Calculated properties

formula  space group  functional  F_vib including zero-point energy at 50 K [meV/atom]  F_vib including zero-point energy at 100 K [meV/atom]  F_vib including zero-point energy at 200 K [meV/atom]  F_vib including zero-point energy at 298 K [meV/atom]  F_vib including zero-point energy at 600 K [meV/atom]  F_vib including zero-point energy at 1000 K [meV/atom]
HgAl2S4  I-4  r2SCAN  45  42  26  0.0  -117  -330